Computed values

Formula; Symmetry; Case; Method; Frequency ω at which the normalized cumulative κL of 100 nm grains reaches 50% [cm⁻¹]; Frequency ω at which the normalized cumulative κL of 100 nm grains reaches 90% [cm⁻¹]
okayamalite (Ca2SiB2O7); -; temp. 600 K; r2SCAN; 118; 373
TaIrO4; I41md, #109; temp. 300 K; r2SCAN; 104; 253
RhPdBaO6; P312, #149; temp. 300 K; r2SCAN; 86; 272
Pt2KSe3; R-3m, #166; temp. 600 K; r²SCAN+rVV10; 34; 124
CrCo3Mg2S8; R-3m, #166; temp. 300 K; r2SCAN; 94; 248
Cr4CuGeS8; F-43m, #216; temp. 600 K; r2SCAN; 70; 183
GdFeO3; Pnma; at 300 K; r²SCAN+U; 75; 286
CaSn(BO3)2; R-3; at 300 K; r2SCAN; 102; 222
orthorhombic manganese(II) orthovanadate; -; temp. 300 K; r²SCAN+U; 72; 187
CeRu4As12; Im-3; at 600 K; r2SCAN; 92; 189
Sr2LiNH2; Pnma, #62; temp. 300 K; r2SCAN; 62; 156
GaCuI4; I-4, #82; temp. 300 K; r²SCAN+rVV10; 28; 57
KSbSeS; P-1, #2; temp. 300 K; r²SCAN+rVV10; 34; 125
SmCsO2; P63/mmc, #194; temp. 300 K; r2SCAN; 81; 162
AlBa2SbSe5; Cmc21, #36; temp. 300 K; r²SCAN+rVV10; 42; 199
smithsonite (zinc(II) carbonate); -; temp. 600 K; r2SCAN; 104; 325
perovskite dysprosium orthochromite; -; temp. 300 K; r²SCAN+U; 79; 297
X1-lutetium monosilicate; -; temp. 300 K; r2SCAN; 59; 224
CaGeF; R-3m, #166; temp. 300 K; r2SCAN; 80; 168
BiAl2Sb; I-42d, #122; temp. 300 K; r²SCAN+rVV10; 56; 111
Ba6Te5S; C2/m, #12; temp. 600 K; r²SCAN+rVV10; 40; 80
tetragonal spinel ferrous chromite; -; temp. 600 K; r²SCAN+U; 103; 312
IrCuBi2O8; Cmmm, #65; temp. 600 K; r2SCAN; 67; 185
TlF3 (thallic fluoride); Pnma, #62; temp. 300 K; r2SCAN; 57; 240